Simulation summary

Formula, Space group, Method, Result
PtCu2, P-3m1, r2SCAN, cell volume V 39.14 Å³; number of atoms in the cell 3; volume per atom 13.05 Å³
GaTaO3, C2/m, HSE06, volume of the unit cell (40 atoms) 707.6 Å³